Computed values

- tetragonal KNaLaNbO5 in P4/nmm, #129, La monovacancy, in the growth regime where the defect forms most readily: r2SCAN with HSE06 band edges formation energy (charge +2, Fermi level at VBM) 3.97 eV, formation energy (charge +1, Fermi level at VBM) 4.81 eV, formation energy (charge 0, Fermi level at VBM) 5.77 eV, formation energy (charge -2, Fermi level at VBM) 8.43 eV, formation energy (charge -3, Fermi level at VBM) 10.46 eV
- orthorhombic potassium triniobate (KNb3O8) in Cmcm, #63, K monovacancy, in the growth regime where the defect forms most readily: r2SCAN with HSE06 band edges (remark: further charges may be stable) formation energy (charge +1, Fermi level at VBM) 2.82 eV, formation energy (charge 0, Fermi level at VBM) 2.84 eV, formation energy (charge -1, Fermi level at VBM) 3.77 eV
- orthorhombic zirconia (ZrO2) in Pca2_1, #29, Fe replacing Zr, in the growth regime where the defect forms most readily: r2SCAN with HSE06 band edges formation energy (charge +4, Fermi level at VBM) 0.02 eV, formation energy (charge +3, Fermi level at VBM) 0.01 eV, formation energy (charge 0, Fermi level at VBM) 2.07 eV, formation energy (charge -1, Fermi level at VBM) 3.46 eV, formation energy (charge -2, Fermi level at VBM) 7.04 eV
- triclinic In2O(PO4) in P-1, #2, S replacing O, Wyckoff 2i, x = 0.26, y = 0.99, z = 0.04, growth conditions giving the defect its lowest formation energy: r2SCAN with HSE06 band edges formation energy (charge +2, Fermi level at VBM) -0.46 eV, formation energy (charge +1, Fermi level at VBM) 0.26 eV, formation energy (charge 0, Fermi level at VBM) 1.34 eV
- AlSnSbO6 in P-31c, Mg on Al's site, in the growth that favours it most: r2SCAN with HSE06 band edges (remark: further charges may be stable) formation energy (charge 0, Fermi level at VBM) 2.25 eV, formation energy (charge -1, Fermi level at VBM) 3.53 eV
- hexagonal silicon pyrophosphate (SiP2O7) in P6_3/m, #176, Al replacing Si, in the growth regime where the defect forms most readily: r2SCAN with HSE06 band edges (remark: further charges may be stable) formation energy (charge 0, Fermi level at VBM) 1.61 eV, formation energy (charge -1, Fermi level at VBM) 3.63 eV
- orthorhombic BaCaZnP2 in Cmc2_1, #36, La replacing Ba, in the growth regime where the defect forms most readily: r2SCAN+rVV10 with HSE06 band edges formation energy (charge +1, Fermi level at VBM) -0.25 eV, formation energy (charge 0, Fermi level at VBM) 0.92 eV
- chalcopyrite cadmium tin phosphide, In replacing Cd, in the growth regime where the defect forms most readily: r2SCAN+rVV10 with HSE06 band edges (remark: further charges may be stable) formation energy (charge +1, Fermi level at VBM) -0.64 eV, formation energy (charge 0, Fermi level at VBM) 0.56 eV
- monoclinic TiGeTe6 in C2/m, #12, As replacing Te, Wyckoff 4i, x = 0.35, y = 0, z = 0.98, growth conditions giving the defect its lowest formation energy: r2SCAN+rVV10 with HSE06 band edges formation energy (charge 0, Fermi level at VBM) 0.47 eV, formation energy (charge -1, Fermi level at VBM) 0.47 eV
- trigonal SrBi2O6 in P-31m, #162, antisite Sr on the Bi sublattice, at the chemical potentials of the host's decomposition phases: r2SCAN with HSE06 band edges (remark: further charges may be stable) formation energy (charge +2, Fermi level at VBM) 0.99 eV, formation energy (charge +1, Fermi level at VBM) 2.84 eV, formation energy (charge -1, Fermi level at VBM) 7.79 eV, formation energy (charge -2, Fermi level at VBM) 9.93 eV, formation energy (charge -3, Fermi level at VBM) 12.49 eV
- triclinic cadmium pyroborate (Cd2B2O5) in P-1, #2, Cd monovacancy, Wyckoff 2i, x = 0.23, y = 0.35, z = 0.09, growth conditions giving the defect its lowest formation energy: r2SCAN with HSE06 band edges (remark: further charges may be stable) formation energy (charge +2, Fermi level at VBM) 4.12 eV, formation energy (charge 0, Fermi level at VBM) 4.65 eV, formation energy (charge -1, Fermi level at VBM) 5.28 eV, formation energy (charge -2, Fermi level at VBM) 7.25 eV
- monoclinic Ca3AlN3 in P2_1/c, #14, Fe replacing Al, in the growth regime where the defect forms most readily: r2SCAN with HSE06 band edges (remark: further charges may be stable) formation energy (charge 0, Fermi level at VBM) 0.89 eV, formation energy (charge -1, Fermi level at VBM) 3.44 eV, formation energy (charge -2, Fermi level at VBM) 7.05 eV
- rhombohedral MgAl2TiO6 in R3, #146, F replacing O, 9b site (0.06, 0.7, 0.28), under growth conditions most favorable to the defect: r2SCAN with HSE06 band edges (remark: further charges may be stable) formation energy (charge +1, Fermi level at VBM) -3.17 eV
- tetragonal Y2Hf2O5Se2 in I4/mmm, #139, Hf monovacancy, in the growth regime where the defect forms most readily: r2SCAN with HSE06 band edges (remark: further charges may be stable) formation energy (charge -3, Fermi level at VBM) 8.48 eV, formation energy (charge -4, Fermi level at VBM) 9.36 eV
- calcium-ferrite-type CaCo2O4, C replacing O, 4c site at fractional coordinates (0.3, 0.25, 0.85), growth optimized for forming this defect: r2SCAN with HSE06 band edges (remark: further charges may be stable) formation energy (charge 0, Fermi level at VBM) 5.93 eV, formation energy (charge -1, Fermi level at VBM) 8.56 eV
- rhombohedral HgCd2O3 in R-3m, #166, Li replacing Cd, at the chemical potentials of the host's decomposition phases: r2SCAN with HSE06 band edges formation energy (charge +1, Fermi level at VBM) 2.20 eV, formation energy (charge 0, Fermi level at VBM) 2.06 eV, formation energy (charge -1, Fermi level at VBM) 2.21 eV
- trigonal Mg4Sb2O9 in P-3c1, #165, Mg monovacancy, 4d position, fractional coordinates 1/3, 2/3, 0.31, growth conditions that best promote this defect: r2SCAN with HSE06 band edges formation energy (charge +3, Fermi level at VBM) 2.74 eV, formation energy (charge +2, Fermi level at VBM) 3.32 eV, formation energy (charge +1, Fermi level at VBM) 3.92 eV, formation energy (charge -1, Fermi level at VBM) 5.99 eV, formation energy (charge -2, Fermi level at VBM) 8.29 eV
- Si2(CN2)N2 in Aea2, In on C's site, in equilibrium with the phases into which the crystal would decompose: r2SCAN with HSE06 band edges (remark: further charges may be stable) formation energy (charge +3, Fermi level at VBM) 3.35 eV, formation energy (charge +2, Fermi level at VBM) 2.89 eV, formation energy (charge +1, Fermi level at VBM) 3.88 eV, formation energy (charge 0, Fermi level at VBM) 4.82 eV, formation energy (charge -1, Fermi level at VBM) 7.15 eV
- β-silver bismuth selenide, native Ag interstitial, in the growth regime where the defect forms most readily: r2SCAN with HSE06 band edges formation energy (charge +1, Fermi level at VBM) 0.45 eV, formation energy (charge 0, Fermi level at VBM) 1.17 eV
- Au3ScO6 in P-1, Zr on Sc's site, in equilibrium with the phases into which the crystal would decompose: r2SCAN with HSE06 band edges (remark: further charges may be stable) formation energy (charge +1, Fermi level at VBM) -0.53 eV
- orthorhombic CsSmSiS4 in P2_12_12_1, #19, F replacing S, 4a (0.05, 0.51, 0.09), allowed μi giving the lowest defect ΔHf: r2SCAN+rVV10 with HSE06 band edges formation energy (charge +1, Fermi level at VBM) -1.07 eV, formation energy (charge -1, Fermi level at VBM) 4.62 eV
- Ti2Ni2GaSb in I-42d, Te on Sb's site, in the growth that favours it most: r2SCAN with HSE06 band edges (remark: further charges may be stable) formation energy (charge +1, Fermi level at VBM) -0.37 eV, formation energy (charge 0, Fermi level at VBM) 0.33 eV
- rutile tin dioxide in P4_2/mnm, #136, P replacing Sn, in the growth regime where the defect forms most readily: r2SCAN with HSE06 band edges (remark: further charges may be stable) formation energy (charge +1, Fermi level at VBM) 0.35 eV, formation energy (charge 0, Fermi level at VBM) 3.16 eV
- tetragonal yttrium oxyfluoride in P4/nmm, #129, Mg replacing Y, in the growth regime where the defect forms most readily: r2SCAN with HSE06 band edges (remark: further charges may be stable) formation energy (charge 0, Fermi level at VBM) 2.17 eV, formation energy (charge -1, Fermi level at VBM) 3.57 eV